Crystal & Space group & Functional & Result \\
\hline
orthorhombic Nb$_{2}$SbZr & Cmcm & DFT-r2SCAN & energy above hull 4 meV/atom; cohesive energy 5.74 eV/atom; states at Fermi level 0.59 per eV per atom; unenhanced Sommerfeld coefficient 5.60 mJ/(mol K²); density 8.15 g/cm³; formation energy with spin-orbit coupling -0.466 eV/atom \\
orthorhombic Mo$_{11}$W & Immm & DFT-r2SCAN & energy above hull 1 meV/atom; cohesive energy 5.83 eV/atom; states at Fermi level 0.53 per eV per atom; unenhanced Sommerfeld coefficient 14.9 mJ/(mol K²); density 10.96 g/cm³; formation energy with spin-orbit coupling 0.002 eV/atom \\
orthorhombic Au$_{5}$Ga$_{3}$Sr$_{2}$ & Ibam & DFT-r2SCAN & energy above hull 7 meV/atom; cohesive energy 3.55 eV/atom; states at Fermi level 0.38 per eV per atom; unenhanced Sommerfeld coefficient 9.0 mJ/(mol K²); density 10.5 g/cm³; formation energy with spin-orbit coupling -0.635 eV/atom \\
rhombohedral Rh$_{12}$Si$_{6}$Sr & R-3m & DFT-r2SCAN & energy above hull 15 meV/atom; cohesive energy 5.77 eV/atom; states at Fermi level 0.50 per eV per atom; unenhanced Sommerfeld coefficient 22.2 mJ/(mol K²); density 8.57 g/cm³ \\